DFT results

Q: What does r²SCAN give for HgZnSeTe (Pmm2)?
A: The G<sub>VRH</sub> is 18.63 GPa, the modulus of elasticity (Hill average) is 49.72 GPa, the polycrystalline Poisson's ratio ν (Hill average) is 0.334, the polycrystalline longitudinal sound velocity is 3.316 km s⁻¹ and the polycrystalline transverse sound velocity is 1.655 km s⁻¹.

Q: What does GGA-PBEsol give for Au2 Rb2 S3 Se1 (Amm2, orthorhombic)?
A: The G<sub>VRH</sub> is 12.59 GPa, the modulus of elasticity (Hill average) is 32.41 GPa, the maximum zone-centre vibrational frequency of the computational cell is 324.7 cm^-1, the enthalpy of mixing ΔH<sub>mix</sub> from the P4/mbm end members RbAuS<sub>2</sub> and RbAuSe<sub>2</sub> is 3.310 meV/atom, the polycrystalline Poisson's ratio ν (Hill average) is 0.287 and the polycrystalline longitudinal sound velocity is 2.708 km s⁻¹.

Q: What does MACE-MPA-0 (machine-learned potential) give for Al4 As2 Ga1 In1 P4 (Cm, monoclinic)?
A: The G<sub>VRH</sub> is 39.09 GPa, the modulus of elasticity (Hill average) is 101.7 GPa, the maximum zone-centre vibrational frequency of the computational cell is 423.6 cm^-1, the enthalpy of mixing ΔH<sub>mix</sub> from the Cm end members In<sub>5</sub>GaP<sub>4</sub>As<sub>2</sub> and Al<sub>5</sub>GaP<sub>4</sub>As<sub>2</sub> is 6.898 meV/atom, the polycrystalline Poisson's ratio ν (Hill average) is 0.301 and the empirically estimated Vickers hardness is 5.903 GPa.

Q: What does PET-MAD-S 1.6 (machine-learned potential) give for Ba1 F12 Sn2 Sr1 (R-3m, rhombohedral)?
A: The G<sub>VRH</sub> is 20.48 GPa, the modulus of elasticity (Hill average) is 55.10 GPa, the elastic constant C<sub>11</sub> is 86.68 GPa, the elastic constant C<sub>12</sub> is 54.99 GPa, the elastic constant C<sub>13</sub> is 32.58 GPa and the elastic constant C<sub>33</sub> is 121.7 GPa.

Task: estimate the PET-OMAD-S (machine-learned potential) result for Al1 Au1 S2 (R-3m, rhombohedral).
Answer: G<sub>VRH</sub> 25.98 GPa, modulus of elasticity (Hill average) 70.70 GPa, elastic constant C<sub>11</sub> 107.2 GPa, elastic constant C<sub>12</sub> 40.92 GPa, elastic constant C<sub>13</sub> 56.62 GPa and elastic constant C<sub>33</sub> 341.5 GPa

Q: What does SevenNet-l3i5 (machine-learned potential) give for Ta2MoCN2 (Ama2)?
A: The G<sub>VRH</sub> is 77.36 GPa, the modulus of elasticity (Hill average) is 213.3 GPa, the polycrystalline Poisson's ratio ν (Hill average) is 0.379, the polycrystalline longitudinal sound velocity is 5.756 km s⁻¹, the polycrystalline transverse sound velocity is 2.543 km s⁻¹ and the θ<sub>D</sub> from the mean sound velocity is 378.4 K.

Task: estimate the MACE-MPA-0 (machine-learned potential) result for N3 Sc2 Zr1 (Immm, orthorhombic).
Answer: G<sub>VRH</sub> 164.7 GPa, modulus of elasticity (Hill average) 393.9 GPa, polycrystalline Poisson's ratio ν (Hill average) 0.196, polycrystalline longitudinal sound velocity 9.073 km s⁻¹, polycrystalline transverse sound velocity 5.581 km s⁻¹ and θ<sub>D</sub> from the mean sound velocity 808.1 K

Task: estimate the PET-OMat-S (machine-learned potential) result for Au1 Cr3 (Pm-3n, cubic).
Answer: G<sub>VRH</sub> 45.43 GPa, modulus of elasticity (Hill average) 123.8 GPa, elastic constant C<sub>11</sub> 263.7 GPa, elastic constant C<sub>12</sub> 93.37 GPa, elastic constant C<sub>44</sub> 29.00 GPa and polycrystalline Poisson's ratio ν (Hill average) 0.363